According to PET-OMAD-S (machine-learned potential), Ba3Sr2Ca (space group Cmmm) has a cell volume of 631.9 Å³ and a number of atoms in the cell of 12.

According to DFT (r2SCAN), HfSiO4 (space group I4_1/amd) has a cell volume (24 atoms) of 256.4 Å³.

At the DFT (PBE) level, Mg3Mn3Al7 (space group P6_3/mmc) shows a cell volume (26 atoms) of 422.5 Å³.

At the DFT (PBEsol) level, CeCoSi3 (space group Fmm2) shows a cell volume of 312.2 Å³ and a number of atoms in the cell of 20.

According to DFT (PBEsol), HfPd (space group P2_1/m) has a cell volume (4 atoms) of 72.39 Å³.

At the PET-OMat-S+D3(BJ) (machine-learned potential) level, MgZnSe2 (space group P3m1) shows a cell volume of 97.14 Å³, a number of atoms in the cell of 4 and a volume per atom of 24.29 Å³.

According to GFN1-xTB (tight binding), In5P2As2Sb (space group R3m) has a cell volume (hexagonal axes, 30 atoms) of 856.2 Å³.

At the DFT (r2SCAN) level, CoTe (space group P6_3/mmc) shows a cell volume (Z = 2) of 74.64 Å³ and a volume per atom of 18.66 Å³.

At the r²SCAN+SOC level, TaMo3 (space group Immm) shows a cell volume of 129.1 Å³, a number of formula units Z of 2 and a volume per atom of 16.14 Å³.

At the PET-MAD-S 1.6 (machine-learned potential) level, ScRu2Sb2 (space group I4/mmm) shows a cell volume (Z = 2) of 204.9 Å³.

According to MACE-MPA-0 (machine-learned potential), Li2SOH2 (space group Pmn21) has a cell volume (12 atoms) of 142.5 Å³.

At the DFT (r2SCAN) level, Na2CaGeO4 (space group P2_12_12) shows a cell volume of 219.0 Å³ and a number of formula units Z of 2.

At the DFT (r2SCAN) level, CdZnSiS4 (space group I-4) shows a cell volume (Z = 2) of 303.1 Å³.

According to DFT (PBEsol), Fe4Co2PdNi (space group P4mm) has a cell volume of 92.14 Å³, a number of formula units Z of 1 and a volume per atom of 11.52 Å³.

At the PET-OMAD-S (machine-learned potential) level, CdZn2Se3 (space group P3m1) shows a cell volume of 145.3 Å³ and a number of atoms in the cell of 6.

At the DFT (PBEsol) level, ScCo3B2 (space group P6/mmm) shows a cell volume (6 atoms) of 59.86 Å³.